* TiCu6Al6 (space group Immm): DFT (PBEsol) density of states N(E) averaged over approximately EF ± 0.4 eV 0.329 states/eV per atom
* CaInSn4 (space group Cmmm): r2SCAN meta-GGA ρλ along the worst axis 20.0 ×10⁻¹⁶ Ω m²
* orthorhombic LaBiSe3 (space group Pnma, No. 62): r2SCAN+rVV10 shifted to the HSE06 gap calculated blueshift of the absorption onset from the bandgap 0.30 eV, photon energy at which the direct absorption coefficient reaches 10 μm⁻¹ 2.34 eV, direct-transition absorption coefficient α(589 nm) 1.3 per μm, maximum theoretical PV efficiency for a 0.5-micrometer-thick absorber (direct absorption only) 20.9 %
* c-Si, N-Zn pair (N_Si–Zn_Si): HSE06 hybrid DFT binding energy for Fermi level at the valence band maximum (positive if bound) 1.56 eV, binding energy for Fermi level in the middle of the gap (positive if bound) 2.09 eV, binding energy for Fermi level at the conduction band minimum (positive if bound) 1.36 eV, binding energy for neutral pair from neutral constituents (positive if bound) 2.03 eV
* orthorhombic LaRh (space group Pnma, No. 62): r2SCAN meta-GGA Im ε_inter at ħω = 3 eV 18, Im ε_inter at ħω = 5 eV 8.1
* tetragonal NaLiSe (space group P4/nmm, No. 129): DFT (PBEsol) softest optical mode frequency at q = 0 (negative if unstable) 99.66 cm⁻¹, average electronic part of the relative permittivity 4.556, linear CTE α_avg (300 K) 28.69 ppm/K, linear thermal expansivity normal to the c-axis at 300 K 33.47 ppm/K, linear thermal expansion coefficient parallel to the c axis at 300 K 19.13 ppm/K, mode-averaged Grüneisen parameter at T = 300 K 1.424
* monoclinic Cs2NaGaOS2 (space group P2_1/c, No. 14): r2SCAN meta-GGA magnetization M 0.00 μB/atom
* rhombohedral MgAl2S4 (space group R-3m, No. 166), free holes: r2SCAN with spin–orbit coupling Seebeck coefficient at 600 K and a carrier concentration of 1e+18 cm⁻³ 723 μV/K, Seebeck coefficient at 600 K and a carrier concentration of 1e+19 cm⁻³ 525 μV/K, Seebeck coefficient at 600 K and a carrier concentration of 1e+20 cm⁻³ 328 μV/K, Seebeck coefficient at 600 K and a carrier concentration of 1e+21 cm⁻³ 133 μV/K
* β-Si3N4 (space group P6_3/m, No. 176), Mg-Si pair (Mg_Si–Si_N): r2SCAN meta-GGA trap level Et − Ev (+1/+3) 1.37 eV, trap level Et − Ev (0/+1) 2.40 eV, trap level Et − Ev (-1/0) 3.03 eV, trap level Et − Ev (-2/-1) 3.20 eV, trap level Et − Ev (-3/-2) 3.71 eV
* tetragonal UOS (space group P4/nmm, No. 129): PET-OMat-S (machine-learned potential) elastic stiffness constant C44 58.01 GPa, Hill-averaged Poisson ratio 0.282, aggregate compressional wave velocity VP 4.502 km s⁻¹, S-wave velocity of the polycrystalline material 2.482 km s⁻¹, elastic Debye temperature θD 325.4 K
* V3S(100)/HfSiO4(110) interface: r2SCAN+rVV10 shortest distance across the interface 2.00 Å, interface dipole -0.607 eV
* trigonal Ta4TeS7 (space group P3m1, No. 156): r2SCAN+rVV10 exfoliation energy normalised by in-plane area 21.7 meV/Å^2
* orthorhombic Li2MnSnS4 (space group Pna2_1, No. 33), absolute temperature 300 K: r2SCAN meta-GGA 50% quantile of the κL-weighted phonon frequency distribution 40 cm⁻¹, 90% quantile of the κL-weighted phonon frequency distribution 84 cm⁻¹
* monoclinic Cu3GeO4 (space group C2/m, No. 12): HSE06 hybrid DFT calculated bandgap 2.14 eV
* LaScSn6 (space group P4/mmm): r2SCAN meta-GGA reflectivity (450 nm) 68 %, reflectivity (550 nm) 72 %, reflectivity (633 nm) 73 %, reflectivity (650 nm) 73 %
* cubic SrBi3 (space group Pm-3m, No. 221): r2SCAN+rVV10 intraband plasma frequency 6.78 eV, RMS Fermi velocity 11.6 ×10⁵ m/s, λ × ρ0 12.9 ×10⁻¹⁶ Ω m²